Calculated properties

Q: What does r2SCAN+rVV10 shifted to the HSE06 gap give for AcHIBr [R3m]?
A: The ordinary refractive index at 589 nm is 2.14 and the refractive index at 589 nm for light polarized along c is 2.09.

Task: estimate the r2SCAN+rVV10 shifted to the HSE06 gap result for KTcH2Br8 [P-1].
Answer: refractive index at 589 nm at 29° to the c axis 2.04, refractive index at 589 nm for light polarized at 28° to b 2.16 and principal refractive index at 589 nm (31° from a) 2.69

Q: What does r2SCAN+U shifted to the HSE06 gap give for Li3MnFe2(BO3)3 [P1]?
A: The 589 nm index of refraction with vibration direction approximately normal to (100) is 1.74, the refractive index at 589 nm for light polarized at 11° to b is 1.78 and the refractive index at 589 nm at 18° to the c axis is 1.79.

Task: estimate the r2SCAN shifted to the HSE06 gap result for Ba1 Cu4 P10 [R3m].
Answer: ordinary refractive index at 589 nm 3.62 and refractive index at 589 nm for light polarized along c 3.64

Q: What does r2SCAN shifted to the HSE06 gap give for Ga1 H2 Na3 O9 P2 [C2/m]?
A: The refractive index n_b at 589 nm is 1.55, the refractive index at 589 nm at 4° to the c axis is 1.55 and the 589 nm index of refraction with vibration direction approximately normal to (100) is 1.57.

Task: estimate the r2SCAN shifted to the HSE06 gap result for Cu1 Li8 N3 [C2/m].
Answer: refractive index at 589 nm at 33° to the c axis 2.43, refractive index n_b at 589 nm 2.50 and principal refractive index at 589 nm (42° from a) 3.07

Task: estimate the r2SCAN+U shifted to the HSE06 gap result for O6 Pb2 Ti1 V1 [I4mm].
Answer: ordinary refractive index at 589 nm 2.30 and refractive index at 589 nm for light polarized along c 2.38

Q: What does r2SCAN shifted to the HSE06 gap+SOC give for CaBi4S7 [Cm]?
A: The refractive index at 589 nm at 7° to the c axis is 3.87, the 589 nm index of refraction with vibration direction approximately normal to (100) is 4.08 and the refractive index n_b at 589 nm is 4.31.

Task: estimate the r2SCAN shifted to the HSE06 gap result for K2 P4 Sn1 Zn3 [Cm].
Answer: refractive index along a* (λ = 589 nm) 2.92, refractive index n_b at 589 nm 3.13 and refractive index at 589 nm for light polarized along c 3.28

Q: What does r2SCAN shifted to the HSE06 gap give for K4Bi2O5 [P-1]?
A: The principal refractive index at 589 nm (10° from a) is 1.93, the refractive index at 589 nm at 24° to the c axis is 1.94 and the refractive index at 589 nm nearly normal to the ac plane is 2.00.

Task: estimate the r2SCAN+U shifted to the HSE06 gap result for Y3VO5(OH)3 [P21/m].
Answer: refractive index n_b at 589 nm 1.89, principal refractive index at 589 nm (12° from a) 1.90 and refractive index at 589 nm at 27° to the c axis 1.92

Q: What does r2SCAN+rVV10 shifted to the HSE06 gap give for Cl4 Cs1 Pd1 Tl1 [Pmmm]?
A: The refractive index n along [100] at λ = 589 nm is 1.76, the refractive index n_b at 589 nm is 1.95 and the refractive index at 589 nm for light polarized along c is 1.92.

Q: What does r2SCAN shifted to the HSE06 gap give for Ba3 N4 W1 [Pmn21]?
A: The refractive index n along [100] at λ = 589 nm is 2.42, the refractive index n_b at 589 nm is 2.44 and the refractive index at 589 nm for light polarized along c is 2.40.

Task: estimate the r2SCAN+U+rVV10 shifted to the HSE06 gap result for Cl6 Na1 Tl2 V1 [C2/m].
Answer: refractive index at 589 nm at 14° to the c axis 1.87, principal refractive index at 589 nm (15° from a) 1.92 and refractive index n_b at 589 nm 1.93

Task: estimate the r2SCAN+rVV10 shifted to the HSE06 gap result for Ga2Te3 (gallium(III) telluride) [Imm2].
Answer: refractive index n along [100] at λ = 589 nm 3.19, refractive index n_b at 589 nm 3.62 and refractive index at 589 nm for light polarized along c 3.76

Q: What does r2SCAN shifted to the HSE06 gap+SOC give for I1 Sr1 Te1 Tl1 [R3m]?
A: The ordinary refractive index at 589 nm is 2.64 and the refractive index at 589 nm for light polarized along c is 2.63.